Computed values

compound  space group  theory  result
Na₂Ba₂SnO₅  P4̄m2  r2SCAN meta-GGA  conventional cell volume 161.5 Å³; number of atoms in the cell 10; volume per atom 16.15 Å³
SnGe5Se6  Pm  DFT (PBEsol)  volume of the unit cell (Z = 1) 273.4 Å³
NdPd₂As₂  I4/mmm  DFT (PBE)  unit-cell volume 195.6 Å³; number of formula units Z 2
SrAu₂O₄  I4₁/a  MACE-MPA-0 (machine-learned potential)  unit cell volume (Z = 4) 410.3 Å³